Formula; Space group; Case; Functional; Remark; Result; experiment
ZnCd4STeSe3; C2, No. 5; -; HSE06; -; calculated band-gap energy 1.51 eV; -
C10O10Re2; C2/c, No. 15; -; r2SCAN+rVV10; -; mean Re-site bond distance (CN = 5) 1.977 angstrom; -
TaAuBr6; R-3, No. 148; -; SevenNet-0 (machine-learned potential); without LO-TO splitting; maximum zone-center phonon frequency (no LO-TO splitting) 208 cm-1; -
ordered Hf0.5Zr0.5O2; Pc, No. 7; oxygen–hafnium divacancy (V_O–V_Hf), ordered alloy phase; PBE0; "v_Hf–v_O(-6) may not be converged; v_Hf can rearrange into a lower defect"; E_bind (V_Hf[-4] + V_O[-2] ⇌ (V_Hf–V_O)[-6], positive means attraction) -0.44 eV; -
C2H6Mg; P21/c, No. 14; -; r2SCAN+D3(BJ); -; "crystal density 1.206 g cm⁻³; average nearest-neighbor distance 1.216 angstrom; unit-cell parameter a 6.763 angstrom; unit-cell edge length b 7.451 angstrom; c lattice constant 6.524 angstrom; conventional unit-cell parameter β 114.4 °"; -
TlLi3; Fm-3m, No. 225; at 3 GPa; HSEsol; -; lowest ω_opt(Γ) (< 0 if imaginary) 219.2 cm-1; -
antifluorite lithia; -; interstitial copper atom; DD-RSH-CAM; -; "(+3/+2) triple donor level above the valence band 0.09 eV; (+3/+2) triple donor level below the conduction band 9.02 eV; (+2/+1) double donor level above the valence band 3.64 eV; (+2/+1) double donor level below the conduction band 5.48 eV"; -
OsI2F6; P-1, No. 2; -; r2SCAN+rVV10; -; "ΔE_hull 0.0 meV per atom; E_coh 3.44 eV atom⁻¹; crystal density 5.42 g cm⁻³; formation energy E_f calculated with spin–orbit coupling (SOC) -1.579 eV atom⁻¹"; -
Ni3Hf5; P4/mmm, No. 123; -; r2SCAN; -; "C33 191.4 GPa; C44 42.09 GPa; Hill-averaged Poisson ratio 0.345; polycrystalline P-wave velocity 4.042 km/s; polycrystalline transverse sound velocity 1.966 km/s; Debye temperature from elastic constants 253.9 K"; -
In3Ga4P4As3; R3m; -; r2SCAN; -; CBM effective mass 0.07 m₀; -
Pd4CoTi5; Pmm2, No. 25; -; r2SCAN; -; ρ × λ (worst axis) 18.7 ×10⁻¹⁶ Ω m²; -
Cu4Zn2Ga3; C2/m; -; r2SCAN; -; "imaginary part of the dielectric constant due to interband transitions at 3 eV 14; imaginary part of the dielectric constant due to interband transitions at 5 eV 5.6"; -
monoclinic ZrO2; P21/c; Si on Zr's site next to Ti on Zr's site; HSE06; -; "μ_spin(q = +1) 1 μB; μ_spin(q = 0) 0 μB; μ_spin(q = -1) 1 μB"; -
rock-salt plutonium monotelluride; -; -; r2SCAN+rVV10; -; "real permittivity ε′ at 633 nm 2.0; Im(ε) at 633 nm 5.3"; -
MgSrBaSb2; Cmc21, No. 36; conduction electrons; r2SCAN with spin–orbit coupling; The undoped crystal's own electrons and holes change the coefficient by 10 μV/K or more up to 10¹⁸ per cm³ at 900 K, and the second set's often at heavier doping and lower temperature too. Those values hang on the gap, and on giving electrons and holes the same relaxation time. r2SCAN usually makes a gap too narrow. HSE06 gives these bands a gap of 0.86 eV; "absolute Seebeck coefficient S(T = 900 K) at doping level N = 1e+18 cm⁻³ -414 μV K⁻¹; absolute Seebeck coefficient S(T = 900 K) at doping level N = 1e+19 cm⁻³ -330 μV K⁻¹; absolute Seebeck coefficient S(T = 900 K) at doping level N = 1e+20 cm⁻³ -155 μV K⁻¹"; -
Au5La4Ba; P4/mmm, No. 123; -; r2SCAN; -; "Ba-5d N(EF) per eV per Ba atom 0.83; La-5d N(EF) per eV per La atom 0.93; La-4f N(EF) per eV per La atom 0.14; Au-5d N(EF) per eV per Au atom 0.089"; -
OsYb2LiO6; P21/c, No. 14; -; r2SCAN; -; "shortest Os–O bond length 1.95 angstrom; shortest Li–O bond length 2.07 angstrom; shortest Yb–O bond length 2.22 angstrom"; -
AuGeAs2; C2/m, No. 12; biaxial ε∥ = -0.75%, (010) plane; PBEsol; -; V/N 19.4 Å³/atom; -
RuVHf2; P4/mmm, No. 123; -; rSCAN; not the ground state; "density of states within about 0.2 eV of the Fermi energy 0.536 states/eV per atom; Fermi-surface average of vF 3.163 10⁵ m/s; near-EF spin polarization -60.18 %; highest spin moment of any atom 2.038 μB"; -
FeB2; Pnma; -; PBEsol; -; compression modulus 333 GPa; -
Ni2CoSc2; Immm, No. 71; -; r2SCAN; -; electronic density of states at the Fermi level N(EF) 0.61 per eV per atom; -
indium(III) chloride (InCl3); C2/m, No. 12; T = 300 K; r2SCAN+rVV10; -; "median vg (heat carriers, lowest-κ direction) 1.1 km/s; τ_median of heat carriers along the axis of smallest κ 17 ps"; -
rhombohedral indium monoselenide; -; -; GW (G₀W₀@r2SCAN); -; "calculated minimum direct band gap 1.44 eV; quasiparticle weight at the valence band maximum 0.77; quasiparticle weight at the conduction band minimum 0.80; bandgap calculated with spin–orbit coupling (SOC) 1.42 eV; calculated direct band gap with SOC 1.42 eV"; smallest direct gap = 1.35 eV (rhombohedral), band gap = 1.29 eV (γ)
GaNiNd3Se7; P63, No. 173; -; r2SCAN; -; "mean Bader effective charge QB of Nd 1.90 e; mean Bader effective charge QB of Ni 0.69 e; mean Bader effective charge QB of Ga 1.09 e; mean Bader effective charge QB of Se -1.07 e"; -